Simulation summary

- Mg3In2O6 (space group R3m, No. 160): r²SCAN theoretical bandgap energy 1.96 eV